At the r2SCAN meta-GGA level, U₂MnN₃ in Immm shows a conventional cell volume (Z = 2) of 155.3 Å³ and a volume per atom of 12.94 Å³. At the BEEF-vdW level, CaNa₂Cl₄ in Cmmm shows a conventional cell volume (14 atoms) of 376.8 Å³. At the GGA-PBEsol level, NbBiPb₂O₆ in Amm2 shows a conventional cell volume of 336.6 Å³ and a number of atoms in the cell of 20. According to r2SCAN meta-GGA, Sc4AlInN6 in Cmmm has a conventional cell volume of 267.9 Å³, a number of formula units Z of 2 and a volume per atom of 11.16 Å³.